Calculated properties

Compound, Space group, Method, "Energy of CO on one atom less that at its best other site, in the RPA [eV]"
HfMoZn4 (111), No. 216, the study of adsorption in the RPA (on RPBE's orbitals and structures), 0.50